First-principles data

r²SCAN gives Zn3GaAlSe6 (R3, no. 146) (remark: without LO-TO splitting) a highest optical phonon frequency at Γ of 347 cm⁻¹.
r²SCAN predicts that a neutral vacant N site (VN) in ZrTi2N (Cmmm, no. 65) (N-rich) has an E_form of 4.7 eV.